At the r²SCAN level, ScZr6Co2 in #71 shows a nearest neighbours (Co–Co) of 2.37 Å, a nearest neighbours (Zr–Co) of 2.41 Å and a nearest neighbours (Sc–Zr) of 2.97 Å.

At the r²SCAN level, W2Cr in #63 shows a nearest neighbours (W–Cr) of 2.59 Å.

According to r²SCAN+rVV10, Sn4SbTe5 in #87 has a nearest neighbours (Sb–Te) of 3.12 Å and a nearest neighbours (Sn–Te) of 3.15 Å.

According to r²SCAN, Ti2IrZn in P4/mmm has a nearest neighbours (Ti–Ir) of 2.69 Å and a nearest neighbours (Ti–Zn) of 2.69 Å.

According to r²SCAN+rVV10, Sr6TeSe5 in #12 has a nearest neighbours (Sr–Se) of 3.07 Å and a nearest neighbours (Sr–Te) of 3.24 Å.

According to r²SCAN+rVV10, Ag3HgCl6 in #14 has a nearest neighbours (Ag–Cl) of 2.54 Å and a nearest neighbours (Hg–Cl) of 2.56 Å.

At the r²SCAN+U+rVV10 level, Cs3Ag2MnCl8 in #164 shows a nearest neighbours (Ag–Cl) of 2.38 Å, a nearest neighbours (Mn–Cl) of 2.45 Å and a nearest neighbours (Cs–Cl) of 3.24 Å.

At the r²SCAN+rVV10 level, C7H5KO5S in #2 shows a nearest neighbours (H–O) of 1.00 Å, a nearest neighbours (H–C) of 1.08 Å, a nearest neighbours (C–O) of 1.22 Å, a nearest neighbours (C–C) of 1.38 Å, a nearest neighbours (O–S) of 1.45 Å and a nearest neighbours (K–O) of 2.63 Å.

According to r²SCAN+U+rVV10, C4H12CoO9 in #9 has a nearest neighbours (H–O) of 0.97 Å, a nearest neighbours (H–C) of 1.08 Å, a nearest neighbours (C–O) of 1.26 Å and a nearest neighbours (Co–O) of 2.06 Å.

At the r²SCAN level, GaO in #44 shows a nearest neighbours (Ga–O) of 1.89 Å.

At the r²SCAN+rVV10 level, needle-like SrHfSe3 shows a nearest neighbours (Hf–Se) of 2.64 Å and a nearest neighbours (Sr–Se) of 3.07 Å.

According to r²SCAN, NiPd3 in Cmcm has a nearest neighbours (Ni–Pd) of 2.62 Å and a nearest neighbours (Pd–Pd) of 2.67 Å.

According to r²SCAN, Na2YPuS4 in P2/m has a nearest neighbours (Y–S) of 2.75 Å, a nearest neighbours (Pu–S) of 2.80 Å and a nearest neighbours (Na–S) of 2.91 Å.

According to r²SCAN, YMg3Au4 in P4/mmm has a nearest neighbours (Mg–Au) of 2.85 Å and a nearest neighbours (Y–Au) of 2.99 Å.

According to r²SCAN, ErCuO3 in #57 has a nearest neighbours (Cu–O) of 1.80 Å and a nearest neighbours (Er–O) of 2.27 Å.

According to r²SCAN, LaMn4S8 in R-3m has a nearest neighbours (Mn–S) of 2.40 Å and a nearest neighbours (La–S) of 2.86 Å.